Simulation summary

Within r²SCAN, CuAu-ordered GaAs0.5P0.5 [P-4m2] is found to have a Fröhlich effective mass for holes of 0.39 mₑ and an electron effective mass in the Fröhlich model of 0.36 mₑ.

Ag2 Ge1 S4 Sn1 [Pmn21] was studied in r²SCAN, where its Fröhlich effective mass for holes equals 0.71 mₑ and its electron effective mass in the Fröhlich model equals 0.72 mₑ.